Simulation summary

1. Lu3ScCS3 in Amm2: PBEsol conventional cell volume 279.3 Å³, number of atoms in the cell 16
2. HgZn2SSe2 in Cm: PET-MAD-S 1.6 (machine-learned potential) conventional cell volume (Z = 2) 283.7 Å³
3. In2Ga2Se3Te in P3m1: SevenNet-l3i5+D3(BJ) (machine-learned potential) conventional cell volume (8 atoms) 227.7 Å³
4. ordered MgS0.5Se0.5 in P3m1: PBE conventional cell volume 99.60 Å³, number of atoms in the cell 4
5. Ga2Se5 in I4/m: r2SCAN conventional cell volume (Z = 2) 354.8 Å³
6. CuMnF6 in P2/c: r2SCAN conventional cell volume (Z = 2) 185.8 Å³
7. Sr2UNiO6 in Fm-3m: r2SCAN conventional cell volume 545.1 Å³, number of atoms in the cell 40, volume per atom 13.63 Å³
8. hexagonal dinickel phosphide: B3LYP conventional cell volume (9 atoms) 101.5 Å³
9. PdZr2Se2S4 in P-3m1: r2SCAN+rVV10 conventional cell volume 202.6 Å³, number of atoms in the cell 9
10. YMgCuGa in F-43m: r2SCAN conventional cell volume (16 atoms) 304.3 Å³
11. L21 Ni2TaGa: r2SCAN conventional cell volume 207.5 Å³, number of atoms in the cell 16
12. Sr5Zn4Al in P4/mmm: r2SCAN conventional cell volume (Z = 1) 296.4 Å³
13. cubic perovskite thallium magnesium fluoride: r2SCAN conventional cell volume 67.95 Å³, number of atoms in the cell 5
14. Ba3Fe2TiO9 in P63mc: r2SCAN+U conventional cell volume (30 atoms) 391.5 Å³
15. CdMnOF2 in I212121: r2SCAN+U conventional cell volume 265.4 Å³, number of formula units Z 4
16. Sr3Rh(CN)3 in P63/m: r2SCAN conventional cell volume (Z = 2) 370.8 Å³
17. C49 hafnium disilicide: PBEsol conventional cell volume (12 atoms) 190.4 Å³
18. pilsenite (Bi4Te3): r2SCAN+D4 conventional cell volume (hexagonal axes) 756.4 Å³, number of atoms in the cell 21
19. NiTeSe2 in P1: r2SCAN conventional cell volume 180.9 Å³, number of atoms in the cell 8, volume per atom 22.61 Å³
20. HfC in P63mc: PET-OMat-S (machine-learned potential) conventional cell volume (8 atoms) 122.1 Å³
21. FeCo7 in Im-3m: r2SCAN conventional cell volume 177.0 Å³, number of atoms in the cell 16
22. MnAg3 in Cmmm: r2SCAN conventional cell volume (8 atoms) 135.8 Å³
23. B8S15 in Cm: r2SCAN conventional cell volume 1546 Å³, number of atoms in the cell 46, volume per atom 33.60 Å³
24. CsTaB2O6 in Amm2: PBEsol conventional cell volume (Z = 2) 292.4 Å³, volume per atom 14.62 Å³